- orthorhombic FrMoF6 (Immm, orthorhombic): r²SCAN+U V_zz(Fr) -4.86 ×10²¹ V/m², asymmetry parameter of the electric field gradient at Fr 0.05, V_zz(Mo) 17.5 ×10²¹ V/m², asymmetry parameter of the electric field gradient at Mo 0.06, absolute value of eQV_zz/h at the molybdenum nucleus 9.30 MHz, maximum molybdenum nuclear quadrupole resonance (NQR) frequency 2.79 MHz
- tetragonal LaSc5Ir4 (P4/mmm, tetragonal): DFT-r2SCAN bare intraband plasma frequency ħω_p 3.03 eV, smallest principal Drude plasma energy ħω_p 1.44 eV, lowest-energy plasmon 12.40 eV, negative of the ratio of the real to the imaginary part of the permittivity at 633 nm 0.49, percentage of solar radiation absorbed by an opaque slab 38 %, light transmittance τ_v of a 10 nm layer 32 %
- orthorhombic potassium zirconate (Pnma, orthorhombic): r²SCAN shifted to the HSE06 gap index of refraction for a-polarized light (589 nm) 1.77, n (E ∥ b, λ = 589 nm) 1.73, refractive index along the c axis at 589 nm 1.79
- argyrodite Li6O(PO4)Cl: DFT-r2SCAN average volume per atom 10.6 Å3/atom